Compound & Symmetry & Method & Result \\
\hline
Sc2GeSi2 & P4/mbm & MACE-MPA-0 (machine-learned potential) & unit cell volume (Z = 2) 179.7 Å³ \\
half-Heusler TiNiGe & - & DFT-PBEsol & unit cell volume 174.8 Å³; number of formula units Z 4; volume per atom 14.57 Å³ \\
Ga2Al4NAs5 & P3m1 & DFT-PBEsol & unit cell volume (Z = 1) 250.3 Å³ \\
CuPt-ordered GaAlAs2 & R3m & DFT (LDA) & unit cell volume (hexagonal axes) 271.3 Å³; number of atoms in the cell 12; volume per atom 22.61 Å³ \\
rock-salt tantalum carbide & - & DFT-PBE & unit cell volume 89.63 Å³; number of formula units Z 4 \\
PdIn & Pm-3m & rVV10 & unit cell volume (2 atoms) 37.14 Å³ \\
Hf2Sn & I4/mmm & DFT-r2SCAN & unit cell volume 130.0 Å³; number of atoms in the cell 6; volume per atom 21.67 Å³ \\
high-temperature clinoenstatite (magnesium metasilicate) & - & DFT-PBEsol & unit cell volume (40 atoms) 434.1 Å³; volume per atom 10.85 Å³ \\